Computed values

According to r²SCAN+rVV10, PON3H6 [P21/c] has a mean net atomic charge of P from Bader analysis of 3.72 e, a mean net atomic charge of O from Bader analysis of -1.55 e, a mean net atomic charge of N from Bader analysis of -1.65 e and a mean net atomic charge of H from Bader analysis of 0.46 e.

According to r²SCAN with HSE06 band edges, a tin substitutional on bismuth in high-temperature monoclinic BiPO4 (in the growth regime where the defect forms most readily) (remark: further charges may be stable) has a defect formation energy ΔH_D,q (q = +1, E_F = E_V) of -1.02 eV, a defect formation energy ΔH_D,q (q = 0, E_F = E_V) of 1.38 eV and a defect formation energy ΔH_D,q (q = -1, E_F = E_V) of 3.72 eV.

At the r2SCAN level, the 193Ir Mössbauer resonance in La2Ir4InSb3 [P-4m2, tetragonal] shows a mean isomer shift δ with respect to metallic iridium of -0.65 mm/s.

According to r2SCAN, LiCl·H2O [Cmcm, orthorhombic] has a r.m.s. amplitude of vibration of lithium parallel to the a axis at 298 K of 0.216 Å, an rms vibrational amplitude of Li in the b direction at 298 K of 0.173 Å, a u_rms,∥c(Li, 298 K) of 0.169 Å, a r.m.s. amplitude of vibration of oxygen parallel to the a axis at 298 K of 0.133 Å, an rms vibrational amplitude of O in the b direction at 298 K of 0.133 Å and a u_rms,∥c(O, 298 K) of 0.126 Å.

At the r²SCAN+SOC level, p-type conduction in NbP2 [C2/m, monoclinic] (remark: The undoped crystal's own electrons and holes change the coefficient by 10 μV/K or more up to 10²⁰ per cm³ at 300 K, up to 10²¹ at 600 K and up to 10²¹ at 900 K, and the second set's often at heavier doping and lower temperature too. Those values, of which some even have their sign reversed, hang on the overlap, and on giving electrons and holes the same relaxation time. r2SCAN can close a real gap. HSE06 gives these bands no gap) shows a thermoelectric power (TEP) at 900 K with doping of 1e+18 per cubic centimetre of -3 μV K⁻¹, a thermoelectric power (TEP) at 900 K with doping of 1e+19 per cubic centimetre of -1 μV K⁻¹, a thermoelectric power (TEP) at 900 K with doping of 1e+20 per cubic centimetre of 19 μV K⁻¹ and a thermoelectric power (TEP) at 900 K with doping of 1e+21 per cubic centimetre of 75 μV K⁻¹.

According to r²SCAN with HSE06 band edges, interstitial O in K2(OH)Br [P21/m] has a no-phonon line energy for hole trapping by the defect in charge state -1 of 3.74 eV and an E_rel (h⁺ capture at q = -1) of 3.18 eV.

At the r²SCAN+D4 level, Mg2Zn3Se5 [I-4m2, tetragonal] shows an average electron effective mass of 0.16 m_e.

According to PBEsol+DMFT at 600 K with a fixed double counting, TiMo3Mn2B4 [Amm2, orthorhombic] has a magnetic-ion contribution to the states at the poorer edge of the DMFT gap (0 if there is no gap or a wide band sets it) of 0.00 %.

According to DD-RSH-CAM, a nitrogen monovacancy in SrCaNF [R3m, rhombohedral] (remark: further charges may be stable) has a transition level ε(+3/+2) measured from the VBM of 0.79 eV, a transition level ε(+3/+2) measured down from the CBM of 2.92 eV, a transition level ε(+2/+1) measured from the VBM of 1.97 eV, a transition level ε(+2/+1) measured down from the CBM of 1.74 eV, a transition level ε(+1/0) measured from the VBM of 3.70 eV and a donor ionization energy (+1/0) of 0.02 eV.

At the SCAN level, Sr2CdSeO6 [Fm-3m, cubic] shows a calculated band gap of 0.82 eV.

According to r²SCAN with the gap of HSE06, with independent particles, Ca2TeBr2 [R3m, rhombohedral] has a 193 nm k value of the film of 0.99 and a n_film(193 nm) of 2.44.

At the r2SCAN level, Pd4Cu5Ge [P-1, triclinic] shows a zz component of the Ge electric-field-gradient tensor in its principal axis system of 8.75 ×10²¹ V/m², an EFG asymmetry parameter η at the Ge site of 0.18, a Ge quadrupolar coupling constant C_Q (absolute value) of 41.5 MHz and a frequency of the uppermost Ge NQR line of 6.89 MHz.

According to r²SCAN+rVV10, Ba2Pt3AuBi4 [P-4m2] has a density of states at the Fermi level with spin-orbit coupling of 0.49 per eV per atom.

At the PBEsol level, RbCd4P2Bi [R-3m, rhombohedral] shows a calculated band gap of 0.00 eV.

According to PBEsol, NiGaSe2 [Pmm2, orthorhombic] has a V/N of 20.6 A^3/atom.

At the r2SCAN level, HoPd5Si [P4/mmm, tetragonal] shows an E_f of -0.87 eV/atom.

According to HSE06, Sb2B3N3TeI [P321] has a calculated direct band gap of 1.23 eV and a calculated E_g (with SOC) of 0.88 eV.

At the HSE06 level, Sc6Sn2As [P-62m, hexagonal] shows a V/N of 22.2 A^3/atom.

According to r2SCAN, CrFeNi2 [I-4m2, tetragonal] has a Drude plasma frequency of 4.07 eV, a square root of the mean-square Fermi velocity of 3.29 ×10⁵ m/s, a figure of merit ρ_0λ of 11.6 ×10⁻¹⁶ Ω m², a smallest intraband plasma frequency of 3.70 eV, a largest intraband plasma frequency of 4.73 eV and a product of resistivity and electron mean free path along the most favourable axis of 8.58 ×10⁻¹⁶ Ω m².

At the HSE06 level, the (100) surface of LaIrO3 [Pnma] (ending in 2 O over La, from the bulk band edges) shows a surface ionization potential (IP) of 4.35 eV.

According to r²SCAN+rVV10 with HSE06 band edges, the hydrogen interstitial in Sb4(P2Se6)3 [P21/c, monoclinic] (in the growth regime where the defect forms most readily) has a defect formation enthalpy with the Fermi energy at midgap of 1.14 eV.

According to r²SCAN+rVV10, C11H4O3S2 [P21, monoclinic] has an elastic constant C11 of 20.4 GPa, an elastic constant C12 of 9.4 GPa, an elastic constant C13 of 7.9 GPa, an elastic constant C22 of 53.8 GPa, an elastic constant C23 of 10.7 GPa and an elastic constant C33 of 19.9 GPa.

According to r²SCAN+U, CoIn2TeO8 [Cmmm, orthorhombic] (temperature: 600 K) has a lattice component of thermal conductivity (κ_l) of 4.8 W/(m·K), an isotope-pure lattice thermal conductivity (LTC) of 4.8 W/(m·K), a phonon thermal conductivity for a grain size of 100 nm of 4.1 W/(m·K), a phonon thermal diffusivity of 1.4 mm²/s, a ρc_v of 3.28 MJ/(m³ K) and a heat-capacity-weighted mean anharmonic linewidth relative to frequency (%) of 5.5.

At the r2SCAN level, PdPtZn6 [Fmmm] shows an ε_2 at 3 eV excluding the intraband (Drude) term of 9.2 and an ε_2 at 5 eV excluding the intraband (Drude) term of 7.6.